1. AgF3 (space group Cmmm, No. 65): DFT (PBE) calculated density 4.23 g/cm3, energy above the convex hull of competing phases 70 meV atom⁻¹, cohesive energy of the solid 2.45 eV atom⁻¹, DOS at E_F 0.28 per eV per atom
2. NiTcO3 (space group R32, No. 155): r²SCAN+U calculated density 6.49 g/cm3
3. LiLu4RhSi4 (space group P2_1/m, No. 11): DFT (PBE) calculated density 8.07 g/cm3, energy above the convex hull of competing phases 32 meV atom⁻¹, cohesive energy of the solid 5.01 eV atom⁻¹, DOS at E_F 0.66 per eV per atom
4. LiF (space group P6_3/mmc, No. 194): r²SCAN+rVV10 calculated density 2.34 g/cm3, cohesive energy of the solid 4.42 eV atom⁻¹; vs experiment: LiF (Fm-3m): density = 2.64 g/cm³ (single crystal, 295.4 K), cohesive energy = 854.33 kJ/mol (298.15 K, atomisation enthalpy at 298 K)
5. Cu4Co5O9 (space group P1, No. 1): r²SCAN+U calculated density 6.50 g/cm3, energy above the convex hull of competing phases 72 meV atom⁻¹
6. Cs2Nb3Tc3Te6 (space group P-6, No. 174): r²SCAN+rVV10 calculated density 6.45 g/cm3, energy above the convex hull of competing phases -59 meV atom⁻¹, cohesive energy of the solid 4.77 eV atom⁻¹
7. rhombohedral YOCl: DFT (r2SCAN) calculated density 3.91 g/cm3
8. CsPO3 (space group P2_1/c, No. 14): DFT (r2SCAN) calculated density 3.77 g/cm3, cohesive energy of the solid 4.97 eV atom⁻¹
9. K2SrMgBi2 (space group Pmc21): r²SCAN+rVV10 calculated density 4.80 g/cm3, energy above the convex hull of competing phases -2 meV atom⁻¹, cohesive energy of the solid 2.54 eV atom⁻¹
10. Rb2Pb3O7 (space group P31m, No. 157): r²SCAN+rVV10 calculated density 7.08 g/cm3, energy above the convex hull of competing phases 185 meV atom⁻¹, cohesive energy of the solid 3.68 eV atom⁻¹
11. Mg2MnPBr3 (space group P-3m1, No. 164): r²SCAN+rVV10 calculated density 3.80 g/cm3, energy above the convex hull of competing phases 37 meV atom⁻¹, cohesive energy of the solid 3.45 eV atom⁻¹
12. Ba2H3Br (space group P-3m1): r²SCAN+rVV10 calculated density 4.63 g/cm3, energy above the convex hull of competing phases -2 meV atom⁻¹, cohesive energy of the solid 3.34 eV atom⁻¹
13. NaV2Se2F (space group I4mm, No. 107): DFT (r2SCAN) calculated density 3.95 g/cm3, energy above the convex hull of competing phases 170 meV atom⁻¹, cohesive energy of the solid 4.25 eV atom⁻¹
14. Cs2Cu4O3 (space group C2/m, No. 12): r²SCAN+rVV10 calculated density 4.78 g/cm3, energy above the convex hull of competing phases 35 meV atom⁻¹, cohesive energy of the solid 3.84 eV atom⁻¹
15. KAgO2 (space group Cmcm): DFT (r2SCAN) calculated density 3.97 g/cm3, energy above the convex hull of competing phases 6 meV atom⁻¹, cohesive energy of the solid 3.13 eV atom⁻¹
16. MgWO3 (space group P-1): DFT (r2SCAN) calculated density 7.97 g/cm3, energy above the convex hull of competing phases 125 meV atom⁻¹, cohesive energy of the solid 6.03 eV atom⁻¹
17. RhO(OH) (space group Pmn2_1, No. 31): DFT (r2SCAN) calculated density 6.85 g/cm3, cohesive energy of the solid 4.38 eV atom⁻¹
18. RbAuSeS (space group Pmc2_1, No. 26): r²SCAN+rVV10 calculated density 5.98 g/cm3, cohesive energy of the solid 3.30 eV atom⁻¹
19. GeTe (space group Pnma, No. 62): r²SCAN+rVV10 calculated density 5.85 g/cm3, cohesive energy of the solid 3.28 eV atom⁻¹; vs experiment: GeTe (R3m): density = 6.14 g/cm³, cohesive energy = 589 kJ/mol, or 3.05 eV per atom (heats of formation)
20. Mg2NbN3 (space group C2/m, No. 12): DFT (r2SCAN) calculated density 4.88 g/cm3, energy above the convex hull of competing phases 18 meV atom⁻¹, cohesive energy of the solid 5.26 eV atom⁻¹
21. CoIr2Pd2 (space group R-3m, No. 166): DFT (r2SCAN) calculated density 15.65 g/cm3, energy above the convex hull of competing phases 48 meV atom⁻¹, cohesive energy of the solid 5.40 eV atom⁻¹, DOS at E_F 0.87 per eV per atom
22. Cs2NiPdF6 (space group I4/mmm): r²SCAN+U calculated density 5.30 g/cm3, energy above the convex hull of competing phases 46 meV atom⁻¹
23. La3Os2N6 (space group I4/mmm, No. 139): DFT (r2SCAN) calculated density 9.53 g/cm3, cohesive energy of the solid 6.05 eV atom⁻¹, DOS at E_F 0.30 per eV per atom
24. As2O3 (space group Fdd2, No. 43): r²SCAN+D4 calculated density 4.06 g/cm3, energy above the convex hull of competing phases 32 meV atom⁻¹; vs experiment: As2O3 (arsenolite, Fd-3m): density = 3.869 g/cm³ (298 K, X-ray cell volume)
25. Mg5Ni3Zn2 (space group Cmcm, No. 63): DFT (r2SCAN) calculated density 4.53 g/cm3, energy above the convex hull of competing phases 31 meV atom⁻¹, cohesive energy of the solid 2.71 eV atom⁻¹, DOS at E_F 0.42 per eV per atom
26. RbMnBr2Cl2 (space group R-3, No. 148): DFT (PBE) calculated density 3.01 g/cm3, energy above the convex hull of competing phases 27 meV atom⁻¹, cohesive energy of the solid 2.92 eV atom⁻¹
27. KMnCrSe2 (space group Cccm, No. 66): DFT (r2SCAN) calculated density 4.24 g/cm3, energy above the convex hull of competing phases 40 meV atom⁻¹, cohesive energy of the solid 3.50 eV atom⁻¹
28. YMnSbO (space group P4/nmm, No. 129): r²SCAN+rVV10 calculated density 6.07 g/cm3, energy above the convex hull of competing phases -20 meV atom⁻¹, cohesive energy of the solid 5.33 eV atom⁻¹
29. CsBa2Ag6 (space group P6/mmm, No. 191): DFT (r2SCAN) calculated density 6.14 g/cm3, cohesive energy of the solid 2.61 eV atom⁻¹, DOS at E_F 0.24 per eV per atom
30. W5Os3B2C5 (space group R3m, No. 160), non-spin-polarized: DFT (r2SCAN) calculated density 16.29 g/cm3, cohesive energy of the solid 7.75 eV atom⁻¹, DOS at E_F 0.199 per eV per atom
31. Nd3Ru4Os2P6 (space group I-4m2, No. 119): DFT (r2SCAN) calculated density 9.16 g/cm3, energy above the convex hull of competing phases 19 meV atom⁻¹, DOS at E_F 0.38 per eV per atom
32. Ba3TeO6 (space group C2/c, No. 15): DFT (r2SCAN) calculated density 6.39 g/cm3, energy above the convex hull of competing phases -137 meV atom⁻¹, cohesive energy of the solid 5.04 eV atom⁻¹